Simulation summary

Task: estimate the the study of doping limits (r2SCAN, against HSE06's band edges) result for tetragonal Si₂BP (No. 122).
Answer: n-type doping limit below the conduction-band bottom -0.87 eV and p-type doping limit above the valence-band top 0.12 eV